| Formula | Symmetry | System | Theory | Result |
|---|---|---|---|---|
| KCuHfS3 | Cmcm | at 300 K | r2SCAN | lattice thermal conductivity (a) 4.5 W/(m K); lattice thermal conductivity (b) 0.79 W/(m K); lattice thermal conductivity (c) 3.6 W/(m K) |
| pyroxene CaCoGe2O6 | - | at 600 K | r2SCAN+U | lattice thermal conductivity 2.9 W/(m K); isotopically pure lattice thermal conductivity 2.9 W/(m K); lattice thermal conductivity in 100 nm grains 2.5 W/(m K); lattice thermal diffusivity 0.90 mm²/s; isochoric heat capacity 3.17 MJ/(m³ K); heat capacity weighted anharmonic linewidth percent of frequency 4.4 |
| ScWO4 | Cmmm | at 600 K | r2SCAN+U | lattice thermal conductivity 9.4 W/(m K); isotopically pure lattice thermal conductivity 9.4 W/(m K); lattice thermal conductivity in 100 nm grains 7.2 W/(m K); lattice thermal diffusivity 2.9 mm²/s; isochoric heat capacity 3.26 MJ/(m³ K); heat capacity weighted anharmonic linewidth percent of frequency 3.9 |
| ZnGaPS | R3m | at 300 K | r2SCAN | lattice thermal conductivity 31 W/(m K); isotopically pure lattice thermal conductivity 33 W/(m K); lattice thermal conductivity in 100 nm grains 9.5 W/(m K); lattice thermal diffusivity 17 mm²/s; isochoric heat capacity 1.84 MJ/(m³ K); heat capacity weighted anharmonic linewidth percent of frequency 1.2 |
| CaZnSi2O6 clinopyroxene | - | at 300 K | r2SCAN | lattice thermal conductivity 5.2 W/(m K); isotopically pure lattice thermal conductivity 5.3 W/(m K); lattice thermal conductivity in 100 nm grains 4.1 W/(m K); lattice thermal diffusivity 2.1 mm²/s; isochoric heat capacity 2.55 MJ/(m³ K); heat capacity weighted anharmonic linewidth percent of frequency 2.0 |
| SrTa2O6 (strontium metatantalate) | C2/m | at 300 K | r2SCAN | lattice thermal conductivity 7.2 W/(m K); isotopically pure lattice thermal conductivity 7.2 W/(m K); lattice thermal conductivity in 100 nm grains 4.6 W/(m K); lattice thermal diffusivity 3.4 mm²/s; isochoric heat capacity 2.15 MJ/(m³ K); heat capacity weighted anharmonic linewidth percent of frequency 1.8 |
| LaBiO2Te | I4mm | at 300 K | r2SCAN | lattice thermal conductivity 1.8 W/(m K); isotopically pure lattice thermal conductivity 1.8 W/(m K); lattice thermal conductivity in 100 nm grains 1.7 W/(m K); lattice thermal diffusivity 1.0 mm²/s; isochoric heat capacity 1.76 MJ/(m³ K); heat capacity weighted anharmonic linewidth percent of frequency 5.9 |
| HfZr3O8 | I-42m | at 300 K | r2SCAN | lattice thermal conductivity (a) 3.9 W/(m K); lattice thermal conductivity (b) 3.9 W/(m K); lattice thermal conductivity (c) 3.0 W/(m K) |